Calculated properties

Q: What does r2SCAN with HSE06 band edges give for the point defect Vac_O in trigonal Mg2CdO3 (space group P-3m1, no. 164) (Wyckoff 2d, x = 1/3, y = 2/3, z = 0.81, chemical potentials most favourable to this defect) (remark: further charges may be stable)?
A: The formation energy with Fermi level in mid gap is 0.96 eV.

Task: estimate the r2SCAN with HSE06 band edges result for interstitial O in MgGe2O5 (space group P-1) (in the growth that favours it most).
Answer: formation energy with Fermi level in mid gap 3.76 eV

Task: estimate the r2SCAN with HSE06 band edges result for Mg on La's site in orthorhombic LaYO3 (space group Pnma) (in the growth that favours it most) (remark: further charges may be stable).
Answer: formation energy with Fermi level in mid gap 0.12 eV

Task: estimate the r2SCAN+rVV10 with HSE06 band edges result for the point defect Sb_i in monoclinic Sb2Se3 (space group C2/m, no. 12) (optimal growth conditions for forming the defect) (remark: further charges may be stable).
Answer: formation energy with Fermi level in mid gap 1.17 eV

Q: What does r2SCAN with HSE06 band edges give for the point defect As_Si in HP2-SiS2 (space group P2_1/c, no. 14) (4e site at (0.2, 0.13, 0.66), most favorable growth conditions for the defect)?
A: The formation energy with Fermi level in mid gap is 1.08 eV.

Q: What does r2SCAN with HSE06 band edges give for Na on Ca's site in Ca2Ge (space group Pnma) (site 4c at 0.02 0.25 0.18, in the growth that favours it most)?
A: The formation energy with Fermi level in mid gap is 0.12 eV.

Task: estimate the r2SCAN with HSE06 band edges result for Ta vacancy in Sr2GaTaO6 (space group I4/m) (in the growth that favours it most).
Answer: formation energy with Fermi level in mid gap 1.77 eV

Q: What does r2SCAN+rVV10 with HSE06 band edges give for the point defect Cl_O in triclinic C16H12N2O8 (space group P-1, no. 2) (2i, frac. coords. 0.31 0.17 0.72, atomic μ fixed by the host's decomposition phases)?
A: The formation energy with Fermi level in mid gap is 0.88 eV.

Task: estimate the r2SCAN with HSE06 band edges result for the point defect Mg_i in orthorhombic SrMgSi (space group Pnma, no. 62) (optimal growth conditions for forming the defect) (remark: further charges may be stable).
Answer: formation energy with Fermi level in mid gap 2.41 eV

Task: estimate the r2SCAN with HSE06 band edges result for the point defect Ho_Y in rhombohedral Sr6YAl(BO3)6 (space group R-3, no. 148) (optimal growth conditions for forming the defect) (remark: further charges may be stable; Its formation energy is below zero at every Fermi level, so either the crystal takes up this defect in bulk, or a competing phase that would limit it isn't listed).
Answer: formation energy with Fermi level in mid gap -0.55 eV

Task: estimate the r2SCAN+rVV10 with HSE06 band edges result for the point defect Re_Mo in orthorhombic ordered W0.5Mo0.5Se2 (space group Cmm2, no. 35) (optimal growth conditions for forming the defect).
Answer: formation energy with Fermi level in mid gap 0.65 eV

Task: estimate the r2SCAN+rVV10 with HSE06 band edges result for interstitial Be in CdBeTe2 (space group I-42d) (in the growth that favours it most) (remark: further charges may be stable).
Answer: formation energy with Fermi level in mid gap 3.18 eV